r2SCAN run on Ru3NpY2 (10-12) (#194) (remark: on (10−12), with the saddle 0.79 eV below the gas) finished: activation barrier E_a for dissociative adsorption of H2O(g) calculated with the r2SCAN functional = 0.00 eV
HSE06 run on C18H16N2O4 (P-1) finished: calculated minimum direct band gap = 3.52 eV, calculated band gap with SOC = 3.40 eV
r2SCAN run on Cu7Ni (#225) finished: F_vib(50 K) = 33 meV atom⁻¹, F_vib(100 K) = 30 meV atom⁻¹, F_vib(200 K) = 14 meV atom⁻¹, F_vib(298 K) = -12 meV atom⁻¹, F_vib(600 K) = -137 meV atom⁻¹, F_vib(1000 K) = -362 meV atom⁻¹
r2SCAN+U run on Fe3Ge2O8 (#14) finished: C11 = 217 GPa, C12 = 89.1 GPa, C13 = 93.8 GPa, C22 = 237 GPa, C23 = 117 GPa, C33 = 222 GPa
HSE06+D3 run on In2Mg2SeS4 (#164), temperature: 300 finished: lattice contribution to the thermal conductivity at 300 K, maximum over all directions (Boltzmann transport, HSE06) = 10.34 W/m·K, average lattice thermal conductivity without isotope scattering at 300 K from the Boltzmann transport equation using HSE06 = 7.70 W/m·K, fractional four-phonon scattering rate Γ_4/Γ_tot of heat-carrying phonons at 300 K from the HSE06 Boltzmann transport equation (BTE) = 10.9 %, phonon mean free path at which the normalized cumulative κ_L reaches 0.5 (BTE with HSE06, T = 300 K) = 47.0 nm, κ_L along a at 300 K (HSE06, BTE) = 10.34 W/m·K, HSE06 phonon thermal conductivity in the b direction at 300 K from Boltzmann transport theory = 10.34 W/m·K
r2SCAN run on BaPdO3 (P63/mmc) finished: E above hull = 25 meV atom⁻¹, cohesive energy per atom = 4.57 eV/atom, crystallographic density D_x = 6.54 g cm⁻³
r2SCAN+rVV10 run on a-SiAlON (33.9 at.% Si, 8.5 at.% Al, 11.5 at.% O and 46.1 at.% N) (remark: a learned potential made the glass) finished: harmonic vibrational heat capacity per unit mass at 100 K = 0.177 J/g·K, harmonic vibrational heat capacity per unit mass at 150 K = 0.331 J/g·K, harmonic vibrational heat capacity per unit mass at 200 K = 0.474 J/g·K, harmonic vibrational heat capacity per unit mass at 250 K = 0.599 J/g·K, harmonic vibrational heat capacity per unit mass at 300 K = 0.704 J/g·K, harmonic vibrational heat capacity per unit mass at 400 K = 0.862 J/g·K
r2SCAN run on Cu2MoO4 (Fddd) finished: copper 3d occupation number per atom = 9.6, centroid of the occupied Cu 3d PDOS (E_VBM = 0) = -1.52 eV, molybdenum 4d occupation number per atom = 3.5, centroid of the occupied Mo 4d PDOS (E_VBM = 0) = -6.19 eV, oxygen 2p occupation number per atom = 4.9, centroid of the occupied O 2p PDOS (E_VBM = 0) = -5.01 eV
r2SCAN run on PtRh2Ge4 (#12) finished: ρ × λ (worst axis) = 29.2 ×10⁻¹⁶ Ω m²
r2SCAN run on Ir5TaZr6 (#65) finished: D(E_F) = 0.52 per eV per atom
r2SCAN run on RbSbClF3 (#2) finished: volume per atom = 21.6 Å³/atom
r2SCAN run on PdFe (#51) finished: average QTAIM atomic volume of Fe = 11.0 Å3, average QTAIM atomic volume of Pd = 16.5 Å3
r2SCAN+rVV10 run on Bi4Ga4CdS (#160) finished: D(E_F) = 0.018 per eV per atom
r2SCAN shifted to the HSE06 gap run on GeS2O8 (#146) finished: static index of refraction (electronic only) = 1.66, ε_inf = 2.77, real refractive index (589 nm) = 1.68, long-wavelength Δn = 0.019, birefringence at 589 nm = 0.020, V-number = 61
r2SCAN run on BeHgS2 (#115) finished: distance between the nearest beryllium and sulfur atoms = 2.16 angstrom, distance between the nearest mercury and sulfur atoms = 2.54 angstrom
r2SCAN run on CuSbOS (Pbcm) finished: average electron effective mass = 0.65 m_e
r2SCAN run on HfZrO4 (Pc), La on Hf's site next to Sr on Hf's site, an ordered alloy (remark: the host may rearrange around La_Hf–Sr_Hf(+1); the host may rearrange around Sr_Hf(+1)) finished: binding energy of the complex (La_Hf⁰ + Sr_Hf⁺¹ → (La_Hf-Sr_Hf)⁺¹, > 0 is attractive) = 0.17 eV
r2SCAN+rVV10 run on Er2PmK3Te6 (#12) (remark: 4f levels left out) finished: E above hull = 2 meV atom⁻¹, crystallographic density D_x = 5.39 g cm⁻³, formation energy E_f calculated with spin–orbit coupling (SOC) = -1.633 eV/atom
r2SCAN with spin–orbit coupling run on CdSbAsO6 (#163) finished: valence-band spin splitting = 0.00 meV, coefficient α of the SOC-induced valence-band spin splitting = 0.00 eV Å, CB spin splitting = 0.00 meV, conduction band spin splitting parameter α_c = 0.00 eV Å
r2SCAN run on LaIn2Ge2 (P-3m1) finished: lanthanum 5d occupation number per atom = 2.0, centre of gravity of the occupied La 5d states with respect to the Fermi energy = -2.84 eV, lanthanum 4f occupation number per atom = 0.2, centre of gravity of the occupied La 4f states with respect to the Fermi energy = -1.69 eV, indium 5s occupation number per atom = 1.1, centre of gravity of the occupied In 5s states with respect to the Fermi energy = -5.98 eV
r2SCAN run on Ir5TiMg2Si2 (#127) finished: EFG tensor eigenvalue V_zz for Mg = 0.74 ×10²¹ V/m², Mg quadrupolar asymmetry parameter η_Q = 0.96, absolute value of eQV_zz/h at the magnesium nucleus = 3.55 MHz, Mg NQR frequency ν_NQR (highest line) = 0.944 MHz, EFG tensor eigenvalue V_zz for Ti = -2.49 ×10²¹ V/m², Ti quadrupolar asymmetry parameter η_Q = 0.00
r2SCAN run on orthorhombic W3Sc2O12 finished: K_0 = 35 GPa
r2SCAN with spin–orbit coupling run on Cu2ZnSiTe2Se2 (Fmm2) (remark: The undoped crystal's own electrons and holes change the coefficient by 10 μV/K or more up to 10¹⁹ per cm³ at 600 K and up to 10¹⁹ at 900 K, and the second set's often at heavier doping and lower temperature too. Those values, of which some even have their sign reversed, hang on the gap, and on giving electrons and holes the same relaxation time. r2SCAN usually makes a gap too narrow. HSE06 gives these bands a gap of 0.85 eV) finished: undoped c-axis Seebeck coefficient at 300 K = -159 uV/K, undoped c-axis Seebeck coefficient at 600 K = -129 uV/K, undoped c-axis Seebeck coefficient at 900 K = -127 uV/K
PBEsol run on Pd9Hf2La (#123) finished: average DOS within approximately ±0.4 eV of the Fermi level = 0.130 states/eV per atom